Simulation summary

Calculations on InGa2Ge (Pmmm) with DFT (r2SCAN) yield an E_f of 0.19 eV/atom.

Calculations on CuHf3N3Se2 (R-3m) with hybrid DFT (HSE06) yield a computed Eg of 0.84 eV.

Measurements on TaCl5 (C2/m) find a density of 3.7 g/cm³ and a formation enthalpy of -858 kJ/mol (monoclinic). With r2SCAN+rVV10, we obtain for TaCl5 (C2/m) a convex hull distance ΔE_hull of 0.0 meV per atom, a cohesive energy (E_coh) of 4.14 eV/atom, a ρ_calc of 3.80 g/cm3 and an energy of formation including the spin-orbit interaction of -1.652 eV/atom.

In experiments on SiC (6H, P63mc), the density is 3.21 g/cm³. In experiments on SiC (zinc blende, F-43m), the cohesive energy is 1185 kJ/mol. With DFT (r2SCAN), we obtain for hexagonal silicon carbide (P6_3mc) a cohesive energy (E_coh) of 6.44 eV/atom and a ρ_calc of 3.22 g/cm3.

Calculations on orthorhombic BaNiSn2 (Cmmm) with DFT (r2SCAN) yield a reflectance at a wavelength of 450 nm of 38 %, a reflectance at a wavelength of 550 nm of 44 %, a reflectance at a wavelength of 633 nm of 47 % and a reflectance at a wavelength of 650 nm of 48 %.

With DFT (r2SCAN), we obtain for hexagonal Sc10As3Te3 (P-62m) a net magnetization of 0.00 μB/atom.

With r2SCAN+rVV10, we obtain for SbTeSe (C2/m) a phonon contribution to the Helmholtz free energy (T = 50 K) of 18 meV per atom, a phonon contribution to the Helmholtz free energy (T = 100 K) of 10 meV per atom, a phonon contribution to the Helmholtz free energy (T = 200 K) of -21 meV per atom, a phonon contribution to the Helmholtz free energy (T = 298 K) of -63 meV per atom, a phonon contribution to the Helmholtz free energy (T = 600 K) of -238 meV per atom and a phonon contribution to the Helmholtz free energy (T = 1000 K) of -529 meV per atom.

With r2SCAN+U+rVV10 shifted to the HSE06 gap, we obtain for rhombohedral TlAg2MoCl6 (R-3) a refractive index in the long-wavelength limit of 1.97, an ε∞ of 3.88, a real part of the complex refractive index at 589 nm of 2.03, a double refraction at long wavelengths of 0.012, a refractive-index anisotropy at 589 nm of 0.015 and a constringence of 21.

With r2SCAN+rVV10, we obtain for a film of A15 Cr3Si (110) on cubic ZnS (110) a shortest interatomic distance across the interface of 2.22 Å and a dipole potential step across the interface of -0.34 eV.

Calculations on BaSrIr4Ge4 (Cmmm) with DFT-PBEsol yield a Debye temperature from elastic constants of 297.4 K.

With r2SCAN+SOC, we obtain for tetragonal Sc3Rh2Pt (P4/mmm) (under biaxial strain of -2% in the (001) plane) (remark: doubtful: the k-mesh, or the interpolation on it, may be too coarse) a V/N of 16.6 Å3/atom.

Calculations on monoclinic CaNF (C2/m) with DFT (r2SCAN) yield a principal EFG component Vzz at the Ca site of 1.40 ×10²¹ V/m², a Ca-site field-gradient asymmetry parameter of 0.96, a size of the Ca NMR quadrupolar coupling CQ of 1.38 MHz, a highest nuclear quadrupole resonance frequency of calcium of 0.267 MHz, a principal EFG component Vzz at the N site of -1.64 ×10²¹ V/m² and a N-site field-gradient asymmetry parameter of 0.54.